* Na2HgSiS4 in I-4, No. 82: r2SCAN+rVV10 magnetic moment per atom 0.00 μ_B/atom
* K4MgCr2F11 in C2/c, No. 15: HSE06 magnetic moment per atom 0.00 μ_B/atom
* NaScBr4 in C2/c, No. 15: r2SCAN magnetic moment per atom 0.00 μ_B/atom
* Fe3Ru4Ge in Im-3m, No. 229: r2SCAN magnetic moment per atom 0.00 μ_B/atom
* KLaO2 in R-3m, No. 166: HSE06 magnetic moment per atom 0.00 μ_B/atom
* Zr3Os5Be in P-62m: r2SCAN magnetic moment per atom 0.00 μ_B/atom
* KTlI2 in C2/m, No. 12: r2SCAN magnetic moment per atom 0.00 μ_B/atom
* cubic perovskite AgNiF3 in Pm-3m: HSE06 magnetic moment per atom 0.00 μ_B/atom
* LiCu3HfS4 in P-43m, No. 215: r2SCAN+rVV10 magnetic moment per atom 0.00 μ_B/atom
* ThZrF8 in P-4, No. 81: r2SCAN magnetic moment per atom 0.00 μ_B/atom
* LiLaTc2O6 in R-3, No. 148: r2SCAN magnetic moment per atom 0.00 μ_B/atom
* PdUO4 in I4/mmm, No. 139: r2SCAN+rVV10 magnetic moment per atom 0.00 μ_B/atom
* Li2PbZnO4 in I-4, No. 82: r2SCAN magnetic moment per atom 0.00 μ_B/atom
* LaCoGe3 in I4mm, No. 107: r2SCAN magnetic moment per atom 0.00 μ_B/atom
* AgCuZnCl4 in Pc, No. 7: r2SCAN magnetic moment per atom 0.00 μ_B/atom
* Li2HgSiTe4 in I-4, No. 82: r2SCAN magnetic moment per atom 0.00 μ_B/atom